With r²SCAN, we obtain for Cr₄LaSe₈ (space group R3̄m, #166) a rms displacement along one axis at 298 K (La) of 0.111 Å, a rms displacement along one axis at 298 K (Cr) of 0.101 Å and a rms displacement along one axis at 298 K (Se) of 0.103 Å.
With r²SCAN, we obtain for AuBaF₆ (space group P1̄, #2) a rms displacement along one axis at 298 K (Ba) of 0.102 Å, a rms displacement along one axis at 298 K (Au) of 0.089 Å and a rms displacement along one axis at 298 K (F) of 0.127 Å.